Computed values

| crystal | symmetry | method | remark | result |
|---|---|---|---|---|
| Cu2ZrYGe2 | P-6m2, No. 187 | DFT (r2SCAN) | - | cell volume V 106.9 Å³; number of atoms in the cell 6 |
| MgSnAsP | I212121 | DFT (PBEsol) | - | cell volume V 417.7 Å³; number of atoms in the cell 16; volume per atom 26.11 Å³ |
| tin(IV) sulfide | I-42d, No. 122 | DFT (r2SCAN) | - | unit cell volume (Z = 4) 347.3 Å³ |
| SnAu2O4 | Amm2, No. 38 | r2SCAN+rVV10 | - | volume of the unit cell (Z = 4) 402.6 Å³ |
| Pu2CsBr6 | P-31m, No. 162 | r2SCAN+U | - | unit cell volume 403.3 Å³; number of formula units Z 1 |
| Mn2CoFe3 | Cmmm | SOGGA | - | unit cell volume (Z = 2) 119.7 Å³ |
| Hg2Zn2Se2TeS | R3m | PBEsol+D3(BJ) | - | unit cell volume (hexagonal axes, 24 atoms) 607.7 Å³; volume per atom 25.32 Å³ |
| K2RhAgH6 | P-3m1 | DFT (r2SCAN) | - | conventional cell volume 150.2 Å³; number of atoms in the cell 10 |
| Pb3SSe2 | C2/c, No. 15 | SevenNet-l3i5 (machine-learned potential) | - | cell volume (24 atoms) 697.6 Å³; volume per atom 29.07 Å³ |
| B6N3AsP2 | P31m, No. 157 | revPBE | - | unit cell volume 111.7 Å³; number of formula units Z 1 |
| SnLaH | Cmcm, No. 63 | DFT (r2SCAN) | - | unit cell volume (Z = 4) 255.4 Å³ |
| W3MoSe4Te4 | Cm | r2SCAN+D3(BJ) | - | unit cell volume (24 atoms) 558.2 Å³ |
| Cd2BeMgTe4 | P3m1, No. 156 | DFT (r2SCAN) | - | unit cell volume 253.8 Å³; number of atoms in the cell 8 |
| schafarzikite-type NiSb2O4 | - | DFT (r2SCAN) | - | volume of the conventional unit cell 420.3 Å³; number of atoms in the cell 28 |
| WBr2Cl2 | C2/m, No. 12 | r2SCAN+U+rVV10 | - | cell volume (10 atoms) 268.7 Å³ |
| ZnRuZr2 | P4/mmm, No. 123 | DFT (r2SCAN) | - | volume of the unit cell (4 atoms) 71.44 Å³ |
| Ag8GeS6 | Pna21 | vdW-DF2 | it relaxed far from the starting structure | volume of the unit cell (60 atoms) 1409 Å³; volume per atom 23.49 Å³ |
| TaKN2 | I-42d, No. 122 | r2SCAN+rVV10 | - | unit cell volume (16 atoms) 288.8 Å³; volume per atom 18.05 Å³ |
| Ti3Cu2Al | Pmmn | DFT (r2SCAN) | - | volume of the unit cell 178.5 Å³; number of formula units Z 2; volume per atom 14.88 Å³ |
| Al3B3P4As2 | P3m1, No. 156 | MS2 | - | cell volume (Z = 1) 198.9 Å³; volume per atom 16.57 Å³ |
| SiGe5Sb8 | Pm | DFT (PBE) | - | volume of the conventional unit cell 444.3 Å³; number of atoms in the cell 14 |
| InY3N4 | P3m1, No. 156 | DFT (r2SCAN) | - | unit cell volume 1193 Å³; number of atoms in the cell 80; volume per atom 14.91 Å³ |
| TiWC2 | Pmm2, No. 25 | DFT (PBEsol) | - | unit cell volume (Z = 1) 41.64 Å³; volume per atom 10.41 Å³ |
| tetradymite-type Hf2PTe2 | - | r2SCAN+rVV10 | - | unit cell volume (hexagonal axes, Z = 3) 370.7 Å³ |